Simulation summary

[DFT (PBEsol)] LaFeF6 (Fm-3m), (001) surface, 8.5 Å film: magnetic moment = 0.62 μ_B/atom
[r2SCAN meta-GGA] Ta-Fe-Co-Ga compound TaFeCoGa (F-43m, #216), (111) slab, top layer a half-occupied layer of Fe, then Ta: electron work function = 4.05 eV
[r²SCAN with HSE06 band edges] magnesium mercury cadmium sulfide (Mg2HgCdS4) (I-42m, #121), substitutional N on the S site, under the most favorable growth conditions for the defect: formation energy with the Fermi level at midgap = 3.83 eV
[r²SCAN+rVV10 with HSE06 band edges] PdSeO3 (palladium(II) selenite) (P21/m, #11), interstitial O (remark: further charges may be stable): luminescence band width at room temperature for capture of an electron by the defect with charge -1 = 0.41 eV
[r2SCAN meta-GGA] BaPd4Al8 (I4/mmm) (remark: metallic, and in good metals electrons carry most of the heat): B/G ratio = 1.67, speed of sound (longitudinal) = 5.87 km/s, speed of sound (transverse waves) = 3.39 km/s, vm = 3.76 km/s, ΘD = 435 K, minimal lattice thermal conductivity (k_min) = 1.1 W m-1 K-1
[HSE06 hybrid DFT] tetra-auricupride (AuCu), under uniaxial strain of +1% in the [100] direction: calculated energy band gap = 0.00 eV
[MS1] osmium germanide (OsGe) (P213, #198): formation energy = 0.10 eV/atom
[r²SCAN+rVV10] Ta4N5 (001) on a NaF (100) substrate, lattice match 2 (remark: this method failed a lab check: work of separation): interfacial work of separation = 1.35 J/m^2